With r²SCAN+rVV10, we obtain for trigonal Ge₃TeI₂Br₂ [P3̄m1] a total magnetic moment of 0.00 μB per formula unit.
Calculations on hexagonal Tc₃Ge [P6₃/mmc] with DFT (r2SCAN) (remark: the magnetic order is undecided) yield a total magnetic moment of 0.00 μB per formula unit.
Calculations on Ni2TeSe2O8 [C2/c] with DFT (r2SCAN) yield a total magnetic moment of 0.00 μB per formula unit.
With DFT (r2SCAN), we obtain for tetragonal Ni₃Li₂O₃F₂ [I4/mmm] a total magnetic moment of 0.00 μB per formula unit.